First-principles data

| formula | symmetry | functional | bulk modulus B0 [GPa] | measured |
|---|---|---|---|---|
| Au1 La2 Si2 | C2/m | r²SCAN | 77 | - |
| Ba1 Co2 O4 | Pmmn | r2SCAN+U | 149 | - |
| AlB2-type U2Ti | - | r²SCAN | 138 | - |
| Mn1 Ta2 V2 W1 | P4mm | PET-OMat-S (machine-learned potential) | 210 | - |
| Mo8 Pd1 | I4/mmm | EAM (force field) | 239 | - |
| As2 Se1 Te3 Y6 | C2/m | r2SCAN+rVV10 | 74 | - |
| rock salt zinc sulphide | - | r²SCAN | 98 | bulk modulus 85 GPa (high-pressure phase, extrapolated to zero pressure, diamond-anvil powder XRD) |
| LaCuO2 | P4/mmm | r²SCAN | 149 | LaCuO2 (delafossite, rhombohedral, R-3m): bulk modulus 154 GPa (powder, high-pressure XRD) |
| SrTi2F11 | P-1 | r²SCAN | 30 | - |
| Ni2 Pd1 Pt2 Ru1 | P4/mmm | GGA-PBEsol | 254 | - |
| Hf1 Ir2 Si1 | Pnma | r²SCAN | 253 | - |
| Bi1 La7 | Fm-3m | r²SCAN | 32 | - |